Within r²SCAN+rVV10, BaSiAs2 (space group I-42d) (at 300 K) is found to have a lattice thermal conductivity within one 100 nm grain (a) of 1.6 W/(m K), a lattice thermal conductivity within one 100 nm grain (b) of 1.6 W/(m K) and a lattice thermal conductivity within one 100 nm grain (c) of 0.85 W/(m K).

Within r²SCAN, Sr3CoN3 (space group P63/m) is found to have a net moment of 0.00 μB per atom.

Within r²SCAN+rVV10, Pb2Cs2O3 (space group I213) (remark: without LO-TO splitting) is found to have a top optical phonon of 595 cm⁻¹.

ZrTiNi (space group P4/nmm) was studied in r²SCAN, where its states at the Fermi level equals 0.50 per eV per atom.

RbPbAsCl6 (space group P312) was studied in r²SCAN+rVV10 shifted to the HSE06 gap, where its refractive index at 589 nm (across c) equals 2.02 and its refractive index at 589 nm (along c) equals 1.97.

HgTa14Te2Se2 (space group P-4m2) was studied in r²SCAN, where its density equals 12.51 g/cm³, its energy above competing phases equals 19 meV/atom, its cohesive energy equals 6.63 eV/atom and its states at Fermi level equals 0.62 per eV per atom.

BSO4F (space group P3) was studied in r²SCAN, where its density equals 2.41 g/cm³, its energy above competing phases equals 26 meV/atom and its cohesive energy equals 4.90 eV/atom.

CrRbFr2F6 (space group Fm-3m) was studied in r²SCAN+U, where its distance to the next valence band of its spin equals 0.00 eV and its distance to the valence top of the other spin equals 2.30 eV.

the (210) ordered AlSb0.75As0.25 surface (space group P-43m) (top layer a half layer of Al, then 2 Sb, from the bulk band edges) was studied in HSE06, where its surface ionization energy equals 5.25 eV.

Sn2RuLa (space group Cmcm) was studied in r²SCAN, where its interband ε2 (0.5 eV) equals 29, its interband ε2 (0.75 eV) equals 20, its interband ε2 (1 eV) equals 20, its interband ε2 (1.25 eV) equals 26, its interband ε2 (1.5 eV) equals 26 and its interband ε2 (2 eV) equals 19.

C18H16CuNa2O16 (space group P-1) was studied in r²SCAN + spin-orbit coupling, where its orbital moments (spins along [1 −0.01 0.27], Cu) equals 0.023 μB and its orbital moments (spins along [−0.68 0.18 1], Cu) equals 0.023 μB.

Within r²SCAN, Pd6As2Se (space group C2/m) is found to have an absorption of a small sphere in water (400 to 700 nm) of 19 μm²/μm³ and an absorption of a small sphere in water (700 to 1350 nm) of 5.1 μm²/μm³.

ludlockite Fe4PbAs10O22 was studied in r²SCAN+U+rVV10, where its sizes of spin moments (with spin-orbit coupling, Fe) equals 3.97 μB.

Within r²SCAN+rVV10 shifted to the HSE06 gap, AuRb5O2Se (space group P4/mmm) is found to have a refractive index at 589 nm (across c) of 1.80 and a refractive index at 589 nm (along c) of 1.94.

Within r²SCAN, Zn4Cu2Sr3 (space group P-6m2) is found to have a reflectance (450 nm) of 63 %, a reflectance (550 nm) of 66 %, a reflectance (633 nm) of 68 % and a reflectance (650 nm) of 69 %.

Y2Si (space group Cmcm) was studied in r²SCAN, where its shear modulus equals 38.5 GPa, its Young's modulus equals 96.0 GPa, its Poisson ratio equals 0.25, its density equals 4.36 g/cm³, its hydrostatic bulk modulus equals 61.5 GPa and its universal anisotropy index equals 1.7.

Within r²SCAN, PtLa2CaO6 (space group P21/c) is found to have an energy above hull of 0.0 meV/atom, a cohesive energy of 6.04 eV/atom, a density of 7.33 g/cm³ and a formation energy with spin-orbit coupling of -2.787 eV/atom.

La3Ir4Sn4 (space group I-43m) was studied in r²SCAN (remark: metallic, and in good metals electrons carry most of the heat), where its bulk over shear modulus equals 3.60, its longitudinal sound speed equals 4.01 km/s, its transverse sound speed equals 1.81 km/s, its mean sound speed equals 2.04 km/s, its Debye temperature equals 211 K and its minimum lattice thermal conductivity equals 0.51 W/(m K).

Within r²SCAN+U, Sr3Mn2O7 (space group I4/mmm) (at 300 K) is found to have a median speed (heat carriers along the best direction) of 2.7 km/s and a median lifetime (heat carriers along the best direction) of 6.9 ps.

Within HSE06, MnCuLiCl4 (space group Imma) is found to have a computed least direct gap of 3.94 eV.

Within r²SCAN+U, WZrBa2O6 (space group I4/mmm) is found to have a volume of 14.3 Å³ per atom.

Within GGA-PBEsol, AuSrBaAs (space group F-43m) is found to have an energy of formation of -0.93 eV per atom.

Within r²SCAN, InAu3La (space group Cmcm) is found to have a states at the Fermi level per eV per atom of its element (La 5d) of 0.80, a states at the Fermi level per eV per atom of its element (La 4f) of 0.12, a states at the Fermi level per eV per atom of its element (Au 5d) of 0.064, a states at the Fermi level per eV per atom of its element (In 5s) of 0.10 and a states at the Fermi level per eV per atom of its element (In 5p) of 0.59.

Within LAK, Heusler SnMnRh2 (space group Fm-3m) is found to have an energy of formation of -0.58 eV per atom.